## Pb5Zr2Ti3O15 (PZT 40/60) in Pmm2, nitrogen interstitial
the study of a defect (r2SCAN, against HSE06's band edges) results
defect formation energy at mid-gap under the most favorable growth conditions: 4.00 eV
midgap interstitial formation energy E_form relative to the elemental phase: 2.97 eV

## In3AlP4 in P-43m, hydrogen interstitial
the study of a defect (r2SCAN, against HSE06's band edges) results
defect formation energy at mid-gap under the most favorable growth conditions: 1.74 eV

## orthorhombic perovskite lanthanum gallate, magnesium interstitial
the study of a defect (r2SCAN, against HSE06's band edges, with one trapped carrier's self-interaction removed) results
defect formation energy at mid-gap under the most favorable growth conditions: 4.45 eV
midgap interstitial formation energy E_form relative to the elemental phase: 2.18 eV

## YSc3O6 in P21/m, nitrogen interstitial
the study of a defect (r2SCAN, against HSE06's band edges) results
defect formation energy at mid-gap under the most favorable growth conditions: 5.66 eV
midgap interstitial formation energy E_form relative to the elemental phase: 4.63 eV

## Cu2CdSnSeS3 in Cm, magnesium interstitial
the study of a defect (r2SCAN, against HSE06's band edges) results
defect formation energy at mid-gap under the most favorable growth conditions: 2.16 eV
midgap interstitial formation energy E_form relative to the elemental phase: -0.37 eV

## ZnGeO3 (zinc metagermanate) in Pnma, zinc-on-germanium antisite
the study of a defect (r2SCAN, against HSE06's band edges) results
defect formation energy at mid-gap under the most favorable growth conditions: 2.15 eV

## BaCdTe2 in I4/mcm, Sb on Te's site
the study of a defect (r2SCAN+rVV10, against HSE06's band edges, with one trapped carrier's self-interaction removed) results
defect formation energy at mid-gap under the most favorable growth conditions: 0.81 eV

## wurtzite GaAs in P63mc, interstitial H
the study of a defect (r2SCAN, against HSE06's band edges) results
defect formation energy at mid-gap under the most favorable growth conditions: 2.26 eV

## As2Te2Se in R-3m, fluorine interstitial
the study of a defect (r2SCAN+rVV10, against HSE06's band edges) results
defect formation energy at mid-gap under the most favorable growth conditions: 1.13 eV
midgap interstitial formation energy E_form relative to the elemental phase: -1.93 eV

## cinnabar (mercury sulfide) in P3221, arsenic dopant on a sulfur site
the study of a defect (r2SCAN+rVV10, against HSE06's band edges) results
defect formation energy at mid-gap under the most favorable growth conditions: 0.76 eV

## 9R perovskite barium metasilicate, nickel dopant on a silicon site
the study of a defect (r2SCAN, against HSE06's band edges) results
defect formation energy at mid-gap under the most favorable growth conditions: -3.22 eV

## Zn5In2Sn5N12 in Pc, oxygen dopant on a nitrogen site
the study of a defect (r2SCAN+rVV10, against HSE06's band edges) results
defect formation energy at mid-gap under the most favorable growth conditions: -0.44 eV

## Ga5O7(OH) in P63mc, zinc dopant on a gallium site
the study of a defect (r2SCAN, against HSE06's band edges, with one trapped carrier's self-interaction removed) results
defect formation energy at mid-gap under the most favorable growth conditions: 0.71 eV

## In4GeS4 in Pa-3, Mg on Ge's site
the study of a defect (r2SCAN, against HSE06's band edges) results
defect formation energy at mid-gap under the most favorable growth conditions: 2.22 eV